{"compound": "RuPtZnAl", "space_group": "F-43m", "method": "DFT-LDA", "cell volume V [Å³]": 211.7, "number of atoms in the cell": 16}
{"compound": "orthorhombic As1 In3 P2", "space_group": "Pmm2, no. 25", "method": "PET-OMat-S (machine-learned potential)", "volume of the conventional unit cell [Å³]": 329.7, "number of formula units Z": 2}
{"compound": "trigonal Ga2 N1 Ti2", "space_group": "P3̄m1, no. 164", "method": "r2SCAN meta-GGA", "volume of the unit cell [Å³]": 67.90, "number of formula units Z": 1, "volume per atom [Å³]": 13.58}
{"compound": "orthorhombic Hf1 O8 Sn3", "space_group": "Cmmm, no. 65", "method": "MACE-MPA-0+D3(BJ) (machine-learned potential)", "unit cell volume [Å³]": 297.5, "number of formula units Z": 2}
{"compound": "tetragonal Na2 O4 P1 Tl1", "space_group": "I4̄2m, no. 121", "method": "MS0", "unit-cell volume (Z = 2) [Å³]": 232.7}
{"compound": "CeCu3GaAl", "space_group": "P2/m", "method": "PET-OMat-S (machine-learned potential)", "conventional cell volume [Å³]": 97.79, "number of formula units Z": 1, "volume per atom [Å³]": 16.30}
{"compound": "monoclinic ordered InSe₀.₅S₀.₅", "space_group": "Cm, no. 8", "method": "HSE06+D3", "remark": "doubtful: it relaxed to a cell whose proportions differ from the given one's by over 8%", "unit-cell volume (8 atoms) [Å³]": 214.3}
{"compound": "tetragonal Ba3 Cs1 Nb4 O13", "space_group": "P4/mmm, no. 123", "method": "r2SCAN meta-GGA", "conventional cell volume [Å³]": 320.2, "number of formula units Z": 1, "volume per atom [Å³]": 15.25}
{"compound": "monoclinic Cu1 Nb2 Se12 Tl3", "space_group": "P2₁/c, no. 14", "method": "optB88-vdW", "cell volume V [Å³]": 1955, "number of formula units Z": 4}
{"compound": "Zr3O", "space_group": "Cmmm", "method": "r2SCAN meta-GGA", "cell volume [Å³]": 142.2, "number of formula units Z": 2}
{"compound": "C5A3 (Ca₅Al₆O₁₄)", "method": "r2SCAN meta-GGA", "volume of the conventional unit cell [Å³]": 1272, "number of formula units Z": 4}
{"compound": "Cs2CuF6", "space_group": "I4/mmm", "method": "HSE06 hybrid DFT", "volume of the conventional unit cell [Å³]": 373.1, "number of atoms in the cell": 18}
{"compound": "trigonal Ag3 Au3 Co1 In5", "space_group": "P3m1, no. 156", "method": "HSE06 hybrid DFT", "volume of the conventional unit cell [Å³]": 265.3, "number of atoms in the cell": 12}
{"compound": "tetragonal Fe1 N1", "space_group": "I4/mmm, no. 139", "method": "GAM", "unit cell volume (Z = 2) [Å³]": 37.74}
{"compound": "La2In3Ge", "space_group": "Pmm2", "method": "r2SCAN meta-GGA", "unit cell volume (6 atoms) [Å³]": 167.6}
{"compound": "hexagonal B2 Ir6 Sn5", "space_group": "P6̄2m, no. 189", "method": "DFT (PBE)", "conventional cell volume [Å³]": 219.8, "number of atoms in the cell": 13}
{"compound": "triclinic C₁₉H₁₇NS", "space_group": "P1̄, no. 2", "method": "r2SCAN+rVV10", "unit cell volume [Å³]": 700.7, "number of atoms in the cell": 76}
{"compound": "hexagonal Ag5 Sn1", "space_group": "P6̄2m, no. 189", "method": "DFT (PBEsol)", "cell volume V [Å³]": 105.5, "number of formula units Z": 1, "volume per atom [Å³]": 17.59}
{"compound": "rhombohedral Cu1 Mn1 S1 Te1", "space_group": "R3m, no. 160", "method": "r2SCAN meta-GGA", "cell volume V (hexagonal axes) [Å³]": 277.6, "number of formula units Z": 3, "volume per atom [Å³]": 23.13}
{"compound": "cubic Nb6 Pt1 Sn1", "space_group": "Pm3̄, no. 200", "method": "HSEsol", "volume of the conventional unit cell (8 atoms) [Å³]": 138.6}
{"compound": "rock-salt GaP", "method": "GFN1-xTB (tight binding)", "unit cell volume [Å³]": 148.7, "number of formula units Z": 4}
{"compound": "kyanite (Al₂SiO₅)", "space_group": "P1̄, no. 2", "method": "HSE06 hybrid DFT", "unit-cell volume [Å³]": 293.5, "number of formula units Z": 4}
{"compound": "tetragonal Al1 In1 Mn2", "space_group": "P4/mmm, no. 123", "method": "DFT (PBEsol)", "unit cell volume [Å³]": 57.49, "number of formula units Z": 1, "volume per atom [Å³]": 14.37}
{"compound": "orthorhombic Ga1 Hg1 Mg1 Ti1", "space_group": "Pmmm, no. 47", "method": "PET-OMat-S (machine-learned potential)", "volume of the unit cell (4 atoms) [Å³]": 72.60}
{"compound": "tetragonal Nb1 Se1 Ti1", "space_group": "P4/nmm, no. 129", "method": "rVV10", "volume of the conventional unit cell (6 atoms) [Å³]": 115.4, "volume per atom [Å³]": 19.23}
{"compound": "cubic Hf3 N4", "space_group": "I4̄3d, no. 220", "method": "r2SCAN meta-GGA", "cell volume (Z = 4) [Å³]": 427.6}
{"compound": "SnGe7Pb4", "space_group": "P3m1", "method": "WC", "volume of the conventional unit cell (12 atoms) [Å³]": 362.2}
{"compound": "tetragonal Mn1 Ni7", "space_group": "I4/mmm, no. 139", "method": "DFT (PBEsol)", "volume of the conventional unit cell (16 atoms) [Å³]": 169.7}
{"compound": "cubic Ge1 Hg2", "space_group": "Fm3̄m, no. 225", "method": "DFT (PBE)", "unit cell volume (Z = 4) [Å³]": 308.1, "volume per atom [Å³]": 25.68}
{"compound": "rhombohedral Bi1 Sb3 Te6", "space_group": "R3m, no. 160", "method": "DFT-LDA", "cell volume V (hexagonal axes, 30 atoms) [Å³]": 942.7}
{"compound": "monoclinic Al2 Ga3 P5", "space_group": "Cm, no. 8", "method": "GFN1-xTB (tight binding)", "cell volume [Å³]": 442.3, "number of formula units Z": 2}
{"compound": "Co2NiGeSi2", "space_group": "P4/mmm", "method": "MACE-MPA-0 (machine-learned potential)", "unit-cell volume (Z = 1) [Å³]": 67.78, "volume per atom [Å³]": 11.30}